{"compound": "TiNbMoSb2Te5", "space_group": "#8", "method": "r²SCAN+rVV10", "net magnetic moment [μB per formula unit]": 0.00}